DFT results

- monoclinic Ga2Ca2Sr3 (C2/m): r2SCAN unit cell volume 521.2 Å³, number of atoms in the cell 14, volume per atom 37.23 Å³
- orthorhombic Zr8Se3S (Imm2): PET-MAD-S 1.6 (machine-learned potential) unit cell volume 520.0 Å³, number of formula units Z 2, volume per atom 21.66 Å³
- rhombohedral TaCaN2 (R-3m): PET-OMat-S (machine-learned potential) unit cell volume (hexagonal axes, Z = 3) 146.4 Å³, volume per atom 12.20 Å³
- PbSi3CGe3 (R3m): GFN1-xTB (tight binding) unit cell volume (hexagonal axes) 518.8 Å³, number of atoms in the cell 24, volume per atom 21.62 Å³
- rhombohedral CrKO2 (R-3m): HSE06 unit cell volume (hexagonal axes, Z = 3) 143.4 Å³
- trigonal CoFeMn (P3m1): LDA unit cell volume (3 atoms) 29.21 Å³
- orthorhombic FeNbHf (Imma): SG4 unit cell volume (Z = 4) 194.1 Å³
- orthorhombic HfWO4 (Cmmm): MACE-MPA-0 (machine-learned potential) (remark: doubtful: it relaxed to a cell whose proportions differ from the given one's by over 8%) unit cell volume (Z = 2) 152.1 Å³